Computed values

With HSE06, we obtain for Ti6SeO5 (space group P-62m) a V/N of 10.7 Å³/atom.